formula; space group; case; theory; transition level ε(+1/-1) measured from the VBM [eV]; transition level ε(+1/-1) measured down from the CBM [eV]
rhombohedral CdCN₂; R3̄m, no. 166; N_Cd; HSE06 hybrid DFT; 0.25; 3.38